PBEsol+DMFT at 600 K with no U on the anions run on Cu₃Nb₂O₈ (#2), double counting: following, bands: pbesol, kelvin: 600 finished: magnetic ions' share of the states at the poorer edge of the gap by DMFT, taken as 0 if there is no gap or a wide band sets it = 33 %
r²SCAN+rVV10 run on Na₈UO₆ (#148), at 300 K finished: cubic forces at classical thermal displacements percent of harmonic = 19, four phonon percent of heat carrying phonons scattering = 6, tunnelling percent of conductivity = 5
r2SCAN run on half-Heusler DyPtSb finished: electron Frohlich coupling = 0.026, electron polaron binding = 0.45 meV, electron polaron mass = 0.051 m_e, hole Frohlich coupling = 0.057, hole polaron binding = 0.98 meV, hole polaron mass = 0.24 m_e
r²SCAN+rVV10 run on C₃₄H₂₈N₄ (#12) finished: mean Bader basin volume (C) = 9.7 Å³, mean Bader basin volume (H) = 6.9 Å³, mean Bader basin volume (N) = 22.1 Å³
r2SCAN run on Sc₄S₃ (#65), Se_S (site 1 of 2), 1 in 12 finished: density of states within about 0.4 eV of the Fermi level = 0.544 states/eV per atom
r2SCAN run on BaIrGe₃ (101) (#107), terminated by Ba over Ge and Ir and, on the other side, terminated by Ge over Ge and Ir finished: mean surface energy = 0.99 J/m², mean tensile surface stress averaged over directions = 1.5 N/m
r2SCAN run on TiNi₅Si (#123), Co_Ni (12-fold site), 1 in 20 finished: density of states within about 0.4 eV of the Fermi level = 0.217 states/eV per atom
r2SCAN run on LiTaO₂ (#194), at 300 K finished: lattice thermal conductivity (a) = 36 W/(m K), lattice thermal conductivity (b) = 36 W/(m K), lattice thermal conductivity (c) = 8.2 W/(m K)
TASK run on CsTaN₂O₈ (#12) finished: calculated smallest direct gap = 2.602 eV
r²SCAN+rVV10 with HSE06 band edges run on Mg4TeSe2S (P-4m2), S vacancy finished: zero phonon line (electron capture at charge +1) = 1.66 eV, relaxation energy (electron capture at charge +1) = 0.89 eV, mean phonon energy (electron capture at charge +1) = 22 meV, lower bound on the Huang Rhys factor (electron capture at charge +1) = 40.1, classical barrier to nonradiative capture (electron capture at charge +1) = 0.17 eV, emission peak if radiative (electron capture at charge +1) = 0.78 eV
r²SCAN+U run on In₀.₅Ti₁.₅O₃ (#167), random alloy finished: mixing energy = 19.3 meV/atom, interaction parameter = 0.257 eV per shared site, net spin moment = 0.00 μB/atom, density = 5.19 g/cm³, volume above Vegard's law = 0.3 %
HSE06 + SOC run on LBO (lithium triborate) (#33), holes finished: Seebeck coefficient at 600 K (doping 1e+18 per cm³) = 766 μV/K, Seebeck coefficient at 600 K (doping 1e+19 per cm³) = 568 μV/K, Seebeck coefficient at 600 K (doping 1e+20 per cm³) = 370 μV/K, Seebeck coefficient at 600 K (doping 1e+21 per cm³) = 176 μV/K
r2SCAN run on SrCu3P2 (C2/m) finished: field gradient Vzz (Sr) = -1.57 ×10²¹ V/m², field gradient's asymmetry (Sr) = 0.47, quadrupole coupling size (Sr) = 11.6 MHz, highest NQR line (Sr) = 1.90 MHz
r2SCAN run on HfZrO (#156) finished: mean Bader basin volume (Hf) = 18.6 Å³, mean Bader basin volume (Zr) = 16.2 Å³, mean Bader basin volume (O) = 11.0 Å³
HSE06 run on KHgAsCl₆ (#149) finished: calculated least direct gap = 4.05 eV, calculated band gap with spin-orbit coupling = 3.70 eV, calculated least direct gap with spin-orbit coupling = 4.05 eV
r2SCAN run on Y₄GeO₈ (#62) finished: electron density of states mass = 0.54 m_e, effective density of conduction states at 300 K = 1e+19 per cm³, distance to the next conduction band = 0.16 eV, hole mass = 1.9 m_e, hole density of states mass = 7.0 m_e, effective density of valence states at 300 K = 4.7e+20 per cm³
HSE06 run on C₂H₂Cl₂Cu₂N₃ (#52) finished: calculated band gap = 1.6 eV
r2SCAN run on Cu₃Cr₈SnS₁₆ (101̄1) (#160), terminated by 2 S (out of 3 S) over S and Cu finished: work function = 5.6 eV
r²SCAN+rVV10 run on La6SiP2S3 (C2/m) finished: states at the Fermi level = 0.32 per eV per atom
r2SCAN run on Ce₂WC₂ (#136) finished: mean Bader charge (Ce) = 1.20 e, mean Bader charge (W) = 1.00 e, mean Bader charge (C) = -1.70 e
r2SCAN run on Ba₃Zn₂Ga₄ (#187) finished: elastic constant (C11) = 73.4 GPa, elastic constant (C12) = 31.0 GPa, elastic constant (C13) = 18.3 GPa, elastic constant (C33) = 68.5 GPa, elastic constant (C44) = 15.7 GPa
r2SCAN run on Ga₄Al₂O₉ (#165) finished: volume = 9 Å³ per atom
r²SCAN+rVV10 run on C₇H₈O₂S (#2) finished: energy above hull = 213 meV/atom, cohesive energy = 4.74 eV/atom, density = 1.54 g/cm³
HSE06 run on rutile SnO2 (P42/mnm), Ta on Sn's site next to a vacancy of Sn (remark: Ta_Sn–v_Sn can rearrange into a lower defect) finished: net spin moment (charge -2) = 1 μB, net spin moment (charge -3) = 0 μB
HSE06 run on sodium triniobate (#72) finished: calculated least direct gap = 3.85 eV
r2SCAN run on Rh₂SnBi (#187) finished: reflectance (450 nm) = 43 %, reflectance (550 nm) = 54 %, reflectance (633 nm) = 57 %, reflectance (650 nm) = 57 %
r2SCAN run on strontium zirconate (#167) finished: density = 5.40 g/cm³; vs experiment: SrZrO3 (Pnma): density 5.45 g/cm³
r²SCAN+rVV10 run on Y4Bi2AsSe (P2/m) finished: field gradient Vzz (As) = -1.94 ×10²¹ V/m², field gradient's asymmetry (As) = 0.61, quadrupole coupling size (As) = 14.6 MHz, highest NQR line (As) = 7.74 MHz, field gradient Vzz (Se) = -2.92 ×10²¹ V/m², field gradient's asymmetry (Se) = 0.49
r2SCAN run on Ca₂IrZn₂ (#12) finished: mean Bader basin volume (Ca) = 15.3 Å³, mean Bader basin volume (Ir) = 31.3 Å³, mean Bader basin volume (Zn) = 25.0 Å³
r²SCAN+rVV10 run on Sn₂SiS₄ (#8) finished: energy above hull = 106 meV/atom, cohesive energy = 3.96 eV/atom, density = 3.83 g/cm³, formation energy with spin-orbit coupling = -0.512 eV/atom; vs experiment: Sn2SiS4 (monoclinic, P21/c): density 3.869 g/cm³ (X-ray density)
r2SCAN run on Y₂Sn₅ (#59) finished: bulk modulus = 62 GPa
r2SCAN run on Nb₄Ni₅Sn₅ (#82) finished: distance to the next valence band = 0.10 eV